First-principles data

At the r²SCAN level, Fe14IrGe in No. 65 shows a total magnetic moment of 38.27 μB/formula unit.